| formula | symmetry | case | theory | result |
|---|---|---|---|---|
| Zn3Cd3Se5Te | No. 156 | +0.8% biaxial strain in the (0001) plane | HSE | calculated Eg (direct) 1.369 eV; strain energy 0.829 meV/atom; direction-averaged in-plane stress σip (positive for tension) 0.751 GPa |
| CuZnP2O7 | P-1 | - | r2SCAN+U | largest spin magnetic moment in an atom-centered sphere 0.75 Bohr magnetons |